DFT results

* fluorite-type CoSi2 (Fm-3m): HSEsol theoretical Eg 0.00 eV
* La3CuO5 (P-1): r2SCAN+rVV10 magnetization M 0.00 μB per atom
* CsAlSn4Ge (Fdd2, orthorhombic): DFT-r2SCAN bulk elastic modulus 36 GPa
* Fm-3m Co2FeAl(111) on P63mc CdS(10-10): r2SCAN+rVV10 (remark: this method failed a lab check: work of separation) work of separation per unit area 2.12 J/m²
* Al2SeS (Pmn2_1, orthorhombic): r2SCAN+D3(BJ) (remark: doubtful) electron effective mass 1.12 mₑ
* matlockite-type BaFCl, +3.6% shear strain between [001] and [110]: DFT-HSE06 frequency of the lowest Γ-point optical mode (negative values denote imaginary frequencies) 79.30 cm⁻¹
* ScNiCuIn (F-43m, cubic): DFT-r2SCAN real dielectric function ε1(633 nm) -7.3, Im(ε) at 633 nm 13
* RaTeF (C2/m, monoclinic): r2SCAN+rVV10 EFG Vzz (Ra) 17.1 ×10²¹ V/m², η of the EFG at Ra 0.73, EFG Vzz (Te) 85.5 ×10²¹ V/m², η of the EFG at Te 0.11, EFG Vzz (F) -0.92 ×10²¹ V/m², η of the EFG at F 0.30
* R-3c Al2O3(0001) on P63/mmc WSe2(0001): r2SCAN+rVV10 work of separation per unit area 0.410 J/m², closest atomic contact across the interface 2.90 angstrom, interface dipole 0.489 eV
* double perovskite Sr2CrNbO6: r2SCAN+U E_above_hull 0.0 meV atom⁻¹, ρ_calc 5.63 g/cc
* BaIn6Bi4 (P-6m2, hexagonal): r2SCAN+rVV10 mean atoms-in-molecules (AIM) basin volume for Ba 31.9 Å^3, mean atoms-in-molecules (AIM) basin volume for In 28.8 Å^3, mean atoms-in-molecules (AIM) basin volume for Bi 37.5 Å^3
* TiNb2In (P4_2/mmc, tetragonal): DFT-HSE06 frequency of the lowest Γ-point optical mode (negative values denote imaginary frequencies) 64.58 cm⁻¹
* Mg3Au2Bi (P4/mmm, tetragonal): DFT-r2SCAN orbital-resolved DOS at EF for Au 5d (eV⁻¹ per Au atom) 0.040, orbital-resolved DOS at EF for Bi 6s (eV⁻¹ per Bi atom) 0.033, orbital-resolved DOS at EF for Bi 6p (eV⁻¹ per Bi atom) 0.47
* 4H-carborundum, Cl–N complex (Cl_C–N_C): DFT-r2SCAN (+2/+3) CTL above the VBM 1.04 eV, (+1/+2) CTL above the VBM 1.81 eV, (0/+1) CTL above the VBM 2.11 eV, (−1/0) CTL above the VBM 2.59 eV
* K3Al2H9 (P6_3/mmc, hexagonal): DFT-HSE06 theoretical minimum direct band gap 4.44 eV, theoretical Eg^SOC 4.13 eV
* EuOsSi2 (P2_1/m, monoclinic): DFT-r2SCAN formation energy -0.66 eV per atom